formula, space group, functional, "unit cell volume (hexagonal axes, Z = 3) [Å³]"
Hf3N4, R-3m, vdW-DF-cx, 250.2